Calculated properties

formula	symmetry	method	magnetic moment [μB per atom]
TiPtZn₂ intermetallic	F-43m	r²SCAN	0.00